Calculated properties

CaBiVO5 (P21/c)
functional: DFT-r2SCAN
nearest-neighbour V–O distance: 1.68 Å
nearest-neighbour Bi–O distance: 2.11 Å
nearest-neighbour Ca–O distance: 2.30 Å

Bi2NiCrO6 (P21/c, #14)
functional: r2SCAN+U
nearest-neighbour Cr–O distance: 1.96 Å
nearest-neighbour Ni–O distance: 2.06 Å
nearest-neighbour Bi–O distance: 2.25 Å

Nb6HI11 (Pccn, #56)
functional: r2SCAN+rVV10
nearest-neighbour Nb–H distance: 2.01 Å
nearest-neighbour Nb–I distance: 2.85 Å

Ir4Si5 (P-4c2, #116)
functional: DFT-r2SCAN
nearest-neighbour Ir–Si distance: 2.34 Å

Ta2SiH (I4/mcm)
functional: DFT-r2SCAN
nearest-neighbour Ta–H distance: 1.96 Å
closest Si–Si contact distance: 2.60 Å

Cs2TlMn2Cl7 (I4/mmm)
functional: r2SCAN+U+rVV10
nearest-neighbour Mn–Cl distance: 2.51 Å
nearest-neighbour Cs–Cl distance: 3.46 Å
nearest-neighbour Tl–Cl distance: 3.49 Å

Y2Pd3Al9 (C2/c, #15)
functional: DFT-r2SCAN
nearest-neighbour Pd–Al distance: 2.55 Å
nearest-neighbour Y–Al distance: 3.03 Å

ZrNbGa6 (P4/mmm, #123)
functional: DFT-r2SCAN
closest Ga–Ga contact distance: 2.71 Å
nearest-neighbour Nb–Ga distance: 2.71 Å
nearest-neighbour Zr–Ga distance: 2.71 Å

YPdCu (C2/m, #12)
functional: DFT-r2SCAN
closest Cu–Cu contact distance: 2.42 Å
nearest-neighbour Pd–Cu distance: 2.52 Å
nearest-neighbour Y–Cu distance: 2.97 Å

Ca3VI8 (R-3m, #166)
functional: r2SCAN+U+rVV10
nearest-neighbour V–I distance: 2.92 Å
nearest-neighbour Ca–I distance: 3.10 Å

Gd2AuAl6Si4 (R-3m, #166)
functional: DFT-r2SCAN
nearest-neighbour Al–Si distance: 2.50 Å
nearest-neighbour Au–Al distance: 2.55 Å
nearest-neighbour Gd–Si distance: 2.98 Å

MgHf2P3 (P-3m1, #164)
functional: DFT-r2SCAN
nearest-neighbour Hf–P distance: 2.62 Å
nearest-neighbour Mg–P distance: 2.68 Å

Sc4Rh2PdIn (R-3m, #166)
functional: DFT-r2SCAN
nearest-neighbour Sc–Pd distance: 2.74 Å
nearest-neighbour Sc–Rh distance: 2.79 Å
nearest-neighbour Sc–In distance: 2.92 Å

C9H4OF4 (P1, #1)
functional: r2SCAN+rVV10
nearest-neighbour C–H distance: 1.07 Å
closest C–C contact distance: 1.20 Å
nearest-neighbour C–F distance: 1.33 Å
nearest-neighbour C–O distance: 1.35 Å

C16H14S4 (P21/c)
functional: r2SCAN+rVV10
nearest-neighbour C–H distance: 1.08 Å
closest C–C contact distance: 1.39 Å
nearest-neighbour C–S distance: 1.65 Å

CaAu7In2Si2 (C2/m, #12)
functional: DFT-r2SCAN
nearest-neighbour Au–Si distance: 2.38 Å
nearest-neighbour Au–In distance: 2.66 Å
nearest-neighbour Ca–Au distance: 3.24 Å